DFT results

compound; space group; functional; unsigned quadrupole coupling constant (QCC) of Zr [MHz]; frequency of the uppermost Zr NQR line [MHz]; principal EFG component V_zz at the Co site [×10²¹ V/m²]; EFG asymmetry parameter η at the Co site; unsigned quadrupole coupling constant (QCC) of Co [MHz]; frequency of the uppermost Co NQR line [MHz]
Hf3Zr3CoAs2; P-62m; r²SCAN; 22.9; 6.17; 8.96; 0.00; 91.0; 19.5